DFT results

r2SCAN+rVV10 gives C12H6O3 (space group C2/c) a unit cell volume of 802.2 Å³ and a number of atoms in the cell of 84.
r²SCAN predicts that ScV₆Sn₆ (space group P6/mmm, hexagonal) has a conventional cell volume (13 atoms) of 235.2 Å³.
r²SCAN gives Li₂BaSi (space group Pmmn, orthorhombic) a volume of the conventional unit cell of 198.0 Å³ and a number of atoms in the cell of 8.
GGA-PBE gives V₂Mn₂Co₁₁Ge₅ (space group R3̄m, rhombohedral) a unit-cell volume (hexagonal axes, 60 atoms) of 709.8 Å³ and a volume per atom of 11.83 Å³.
r2SCAN+D3(BJ) predicts that CuC₄N₂H₄Cl₂ (space group C2/m, monoclinic) has a volume of the conventional unit cell (Z = 2) of 293.4 Å³.
HSE06+D3(BJ) gives Hf₂SnSSe₅ (space group P3m1, trigonal) a unit-cell volume of 211.0 Å³ and a number of formula units Z of 1.
r2SCAN+D3(BJ) gives GeSe (space group Cmc2₁, orthorhombic) a unit cell volume (Z = 4) of 210.5 Å³.
r²SCAN predicts that BaSrNF (space group R3m) has a conventional cell volume (hexagonal axes, 12 atoms) of 249.7 Å³ and a volume per atom of 20.81 Å³.
r²SCAN predicts that NaTlFe₂O₄ (space group C2, monoclinic) (remark: doubtful: it relaxed to a cell whose proportions differ from the given one's by over 8%) has a unit cell volume of 286.0 Å³, a number of atoms in the cell of 16 and a volume per atom of 17.88 Å³.
r2SCANh gives LaNF₂ (space group Immm, orthorhombic) a unit-cell volume (Z = 4) of 337.9 Å³ and a volume per atom of 21.12 Å³.
r²SCAN gives CuGa2AsTe2 (space group I-4m2) a volume of the conventional unit cell (Z = 2) of 308.8 Å³.
r²SCAN predicts that o-HfO₂ (space group Pca2₁, orthorhombic) has a unit cell volume of 131.7 Å³ and a number of atoms in the cell of 12.
vdW-DF-cx gives Na₄AuBr₃ (space group Cmmm, orthorhombic) a conventional cell volume of 431.4 Å³ and a number of formula units Z of 2.
GGA-PBEsol predicts that SiZr₂N (space group Immm, orthorhombic) has a unit cell volume (8 atoms) of 122.4 Å³.
r²SCAN predicts that Ru₂CoPtNi₂ (space group P4mm, tetragonal) (remark: doubtful) has a conventional cell volume of 74.88 Å³ and a number of atoms in the cell of 6.
rev-vdW-DF2 gives Ta₂PtAl₃ (space group P6₃/mmc, hexagonal) a unit-cell volume (Z = 2) of 185.6 Å³.
LDA gives AlB2As3 (space group I-4m2) a unit-cell volume of 191.9 Å³ and a number of atoms in the cell of 12.
r2SCAN-L predicts that BiSb (space group R3m, rhombohedral) has a unit cell volume (hexagonal axes) of 209.1 Å³ and a number of formula units Z of 3.
GGA-PBEsol predicts that CdZn3SeS2Te (space group Cm) has a conventional cell volume (16 atoms) of 373.6 Å³ and a volume per atom of 23.35 Å³.
r²SCAN gives GaAlAsSb (space group P3m1, trigonal) a conventional cell volume (12 atoms) of 310.6 Å³ and a volume per atom of 25.88 Å³.
LDA predicts that Fe₂Si (space group P3̄m1, trigonal) has a unit cell volume (Z = 2) of 61.04 Å³ and a volume per atom of 10.17 Å³.
GGA-PBE gives Ti₂Al₅Si (space group P4̄m2, tetragonal) a volume of the unit cell of 123.2 Å³ and a number of formula units Z of 1.
GGA-PBEsol gives Ir₃Si (space group P4/mmm, tetragonal) a unit-cell volume (Z = 1) of 53.96 Å³.
r²SCAN predicts that MgRh2Al (space group P4/mmm) has a unit cell volume (Z = 1) of 55.65 Å³ and a volume per atom of 13.91 Å³.